Within PBEsol, MgAg2SiS4 [P-42m] is found to have a min. optical phonon freq. at Γ (imag. as negative) of 31.02 cm-1, an isotropic average of the lattice thermal conductivity tensor at room temperature of 1.336 W m⁻¹ K⁻¹, a lattice thermal conductivity κ⊥ (normal to c) at room temperature of 1.512 W m⁻¹ K⁻¹ and an isotopically pure lattice thermal conductivity κ_pure at room temperature, averaged over x, y and z of 1.341 W m⁻¹ K⁻¹. Nb2WCN2 [Amm2] (+4.5% shear strain between [010] and [001]) was studied in PET-OMat-S (machine-learned potential), where its min. optical phonon freq. at Γ (imag. as negative) equals 154.9 cm-1.